First-principles data

Q: What does DFT (r2SCAN) give for ZrFeSb [F-43m] (no spin)?
A: The mean atomic volume is 18.9 Å3/atom.

Task: estimate the r2SCAN with spin–orbit coupling result for GaRh5Sc2B2 [P4/mbm] (remark: The undoped crystal's own electrons and holes change the coefficient by 10 μV/K or more up to 10²¹ per cm³ at 300 K, up to 10²¹ at 600 K and up to 10²¹ at 900 K, and the second set's often at heavier doping and lower temperature too. Those values hang on the overlap, and on giving electrons and holes the same relaxation time. r2SCAN can close a real gap. HSE06 gives these bands no gap).
Answer: S (undoped, τ ∝ 1/DOS, 300 K) -6 μV K⁻¹, S (undoped, τ ∝ 1/DOS, 600 K) -9 μV K⁻¹ and S (undoped, τ ∝ 1/DOS, 900 K) -9 μV K⁻¹

Q: What does DFT (r2SCAN) give for melt-quenched amorphous Fe59Nb7P23W11 (remark: a learned potential made the glass)?
A: The material density is 8.72 g/cm3.

Task: estimate the r2SCAN+rVV10 result for a (110) slab of rutile-type CaCl2 (Cl-terminated, with Ca2Cl2 beneath).
Answer: outward relaxation of surface Cl atoms relative to the slab center 0.02 Å

Task: estimate the DFT (PBEsol) result for 10H-ZnS [P63mc].
Answer: lowest optical-branch frequency at the BZ center (negative for an imaginary mode) 27.28 cm^-1, average ε_∞ 6.083, n_avg (long-wavelength limit, mean over directions) 2.466 and double refraction (n_e − n_o) 0.004
Experiment gives ZnS (phase not stated) a refractive index of 2.4 (at 532 nm). Experiment gives ZnS (sphalerite, F-43m) an electronic permittivity of 5.2. Experiment gives ZnS (wurtzite, P63mc) a size of the birefringence of 0.004 (single crystal, at 1400 nm).

Q: What does DFT (r2SCAN) give for Zr6CoPd [I4/mmm]?
A: The D(E_F) is 0.83 per eV per atom.

Task: estimate the DFT (r2SCAN) result for a (01-18) slab of InZnPS [R3m].
Answer: surface energy σ 0.58 J m⁻²

Task: estimate the DFT (r2SCAN) result for In2BaO4 [P21/c].
Answer: ΔH_f -2.15 eV/atom

Task: estimate the DFT (r2SCAN) result for GaPd6Sb2 [P-62m].
Answer: bulk modulus B_0 145 GPa

Task: estimate the r2SCAN with HSE06 band edges result for substitutional K on the Ba site in BaMg3C4O12 [R32] (in the growth limit that most favours this defect) (remark: further charges may be stable).
Answer: formation energy ΔE_f with the Fermi level at the center of the bandgap -1.66 eV

Q: What does r2SCAN with spin–orbit coupling give for In2ZnSe4 [I-4]?
A: The spin-orbit splitting energy Δ_0 of the valence band is 0.36 eV, the valence-band spin splitting is 0.00 meV, the linear-in-k valence-band spin-splitting parameter is 0.06 eV Å, the conduction-band spin splitting Δ_c is 0.00 meV and the linear spin-splitting coefficient of the conduction band is 0.08 eV Å.

Q: What does DFT (r2SCAN) give for the (001) surface of Ga2S3 [I41/amd]?
A: The surface energy σ is 0.21 J m⁻².